Computed values

* BaNa6Cl8 (Fm-3m): r²SCAN+rVV10 net magnetic moment μ 0.00 μ_B/atom
* OsRe3N (P-6m2): DFT (r2SCAN) net magnetic moment μ 0.00 μ_B/atom
* BaIr2SiP (I4mm): DFT (r2SCAN) net magnetic moment μ 0.00 μ_B/atom
* CuBa2O4 (I4/mmm): DFT (r2SCAN) net magnetic moment μ 0.00 μ_B/atom
* ordered Fr3TeBr0.5Cl0.5 (P4mm): r²SCAN+rVV10 net magnetic moment μ 0.00 μ_B/atom
* CuNb9 (R-3m): DFT-PBEsol net magnetic moment μ 0.00 μ_B/atom
* Ni3PrGe2 (P6/mmm): DFT-PBE (remark: 4f moments left out) net magnetic moment μ 0.00 μ_B/atom
* Mg2RaCl6 (P-31m): r²SCAN+rVV10 net magnetic moment μ 0.00 μ_B/atom
* Sr2Si5N8 (Pmn21): DFT (r2SCAN) net magnetic moment μ 0.00 μ_B/atom
* Ho2S3 (Immm): r²SCAN+rVV10 (remark: 4f moments left out) net magnetic moment μ 0.00 μ_B/atom
* SnKCl3 (R3c): r²SCAN+rVV10 net magnetic moment μ 0.00 μ_B/atom
* GaCdY (P63mc): DFT (LDA) net magnetic moment μ 0.00 μ_B/atom
* PtZrH (P4/nmm): DFT-PBEsol net magnetic moment μ 0.00 μ_B/atom
* Ga2MnSe4 (I-4): DFT-PBE net magnetic moment μ 0.00 μ_B/atom
* Ag2BaSb2 (I4/mmm): r²SCAN+rVV10 net magnetic moment μ 0.00 μ_B/atom
* LaLiC (P42/mmc): DFT (r2SCAN) net magnetic moment μ 0.00 μ_B/atom